First-principles data

crystal	space group	case	functional	remark	result
monoclinic P4 S3 Se2	C2/c, #15	in the As4Se2S3 lattice	r2SCAN-L	-	optical transition energy (median) 4.266 eV
GeF4	I-43m	at 2 GPa	rev-vdW-DF2	-	optical transition energy (median) 12.70 eV
orthorhombic Hg3 Mg1 S2 Se2	Cmm2, #35	-	DFT-PBEsol	-	optical transition energy (median) 2.990 eV
tetragonal CsGeBr3 (cesium tribromogermanate)	P4/mmm, #123	-	DFT-HSE06	-	optical transition energy (median) 4.560 eV
stibnite diantimony trisulfide	Pnma, #62	-	rev-vdW-DF2	-	optical transition energy (median) 3.036 eV
tetragonal SrSnO3	I4/mcm	-2.4% uniaxial strain along [110]	DFT-r2SCAN	-	optical transition energy (median) 9.659 eV; elastic strain energy 6.148 meV/atom; uniaxial stress (tension positive) -6.013 GPa
tetragonal Cs1 K1 Mg1 Se2	I-4m2, #119	-	DFT-r2SCAN	-	optical transition energy (median) 5.606 eV
GeHfO3	Pm-3m	-	DFT-PBEsol	doubtful: two programs disagree under PBEsol	optical transition energy (median) 4.369 eV
Sn3P4	P-43m	+1.6% biaxial strain in the (111) plane, other dimensions held	DFT-r2SCAN	-	optical transition energy (median) 3.771 eV; elastic strain energy 4.708 meV/atom; mean in-plane stress (negative in compression) 1.846 GPa
orthorhombic O3 Sn1 Zr1	Amm2, #38	-	HSE06+BSE	-	optical transition energy (median) 5.860 eV
BaSc4O7	Pmmn	-	DFT-PBEsol	-	optical transition energy (median) 7.822 eV
monoclinic Al3 Ga1 S2 Se1 Te1	Cm, #8	-	rev-vdW-DF2	-	optical transition energy (median) 4.818 eV; mixing enthalpy with respect to Cm Ga4TeSeS2 and Cm Al4TeSeS2 -29.56 meV/atom